r2SCAN predicts that Pt5GaAs (space group P4/mmm) (+1.5% shear strain between [100] and [001]) has a density of states N(E) averaged over approximately EF ± 0.2 eV of 0.155 states/eV per atom, a strain energy per atom of 0.831 meV per atom and a τ_shear of 1.127 GPa.
HSE06+D3(BJ) predicts that 1T-TaSe2 (space group P-3m1) has a density of states N(E) averaged over approximately EF ± 0.2 eV of 0.407 states/eV per atom and a mean carrier speed at the Fermi energy of 6.687 10⁵ m/s.